When Nb5Au2 in I4/mmm is calculated with r²SCAN, the shear modulus is 35.4 GPa, the Young's modulus is 99.7 GPa, the Poisson ratio is 0.41, the density is 11.4 g/cm³, the hydrostatic bulk modulus is 182 GPa and the universal anisotropy index is 1.7.
We ran r²SCAN on HfNbZn4 in F-43m and found that its shear modulus is 79.6 GPa, its Young's modulus is 200 GPa, its Poisson ratio is 0.26, its density is 9.55 g/cm³, its hydrostatic bulk modulus is 136 GPa and its universal anisotropy index is 0.01.